| Crystal | Space group | System | Functional | Result |
|---|---|---|---|---|
| NaZnPO$_{4}$ | No. 14 | at T = 300 K | DFT-r2SCAN | percentage ratio of third-order to harmonic forces under classical thermal sampling 15 |
| intermetallic Ir$_{7}$Zn | No. 225 | - | SevenNet-0 (machine-learned potential) | ΔH$_{f}$ 0.0 eV per atom |